DFT results

r²SCAN+rVV10 predicts that the (114) FeS$_2$ surface (space group I$\bar{4}$2d) has a surface energy γ of 0.20 J/m^2.
DFT-r2SCAN predicts that the (001) MoReSi$_2$ surface (space group P4mm) has a surface energy γ of 2.59 J/m^2.
HSE12s predicts that the (001) ordered Mg$_{1.5}$Zn$_{4.5}$Al surface (space group Immm) (slab thickness = 11.7 Å) (remark: doubtful: it includes the strain energy of another functional's geometry) has a surface energy γ of 0.80 J/m^2.
DFT (LDA) predicts that the (100) AgZn$_4$ surface (space group C2/m) (slab thickness = 11.8 Å) (remark: doubtful: it includes the strain energy of another functional's geometry) has a surface energy γ of 1.35 J/m^2.
DFT-r2SCAN gives the (0001) ordered Sn$_{0.25}$Ge$_{0.75}$Te surface (space group R3m) a surface energy γ of 0.28 J/m^2.
DFT-r2SCAN predicts that the (121) surface of W4Mo (space group I4/m) has a surface energy γ of 3.42 J/m^2.
DFT-r2SCAN predicts that the (100) BeCN$_2$ surface (space group Cmc2$_1$) has a surface energy γ of 0.46 J/m^2.
BEEF-vdW gives the (110) GeTe$_2$ surface (space group I$\bar{4}$2d) (slab thickness = 12.4 Å) (remark: doubtful: it includes the strain energy of another functional's geometry) a surface energy γ of 0.34 J/m^2.
PET-MAD-S 1.6 (machine-learned potential) predicts that the (001) YWN$_3$ surface (space group C2/c) (slab thickness = 11.6 Å) has a surface energy γ of 1.78 J/m^2.
DFT-r2SCAN predicts that the (001) surface plane of LaO(O$_2$) (space group P$\bar{4}$m2) has a surface energy γ of 0.13 J/m^2.
DFT-r2SCAN gives the (110) surface of ReAlSi (space group I4mm) a surface energy γ of 2.36 J/m^2.
DFT-r2SCAN gives the (10-12) surface of YSc2N3 (space group P-3m1) a surface energy γ of 1.19 J/m^2.
DFT-PBEsol predicts that the (11$\bar{2}$0) NaSmTe$_2$ surface (space group R$\bar{3}$m) (slab thickness = 4.5 Å) has a surface energy γ of 0.50 J/m^2.
r²SCAN+rVV10 gives the (20$\bar{1}$) Sb$_2$Se$_3$ surface (space group C2/m) (top layer Se, then Sb) a surface energy γ of 0.28 J/m^2.
DFT-r2SCAN gives the (100) MgCd$_2$Hg$_2$Se$_5$ surface (space group I$\bar{4}$m2) (slab thickness = 4.3 Å) a surface energy γ of 0.27 J/m^2.
DFT-r2SCAN predicts that the (110) surface of cubic Hf3N4 (space group I-43d) (ending in half a plane of Hf over HfN) has a surface energy γ of 2.39 J/m^2.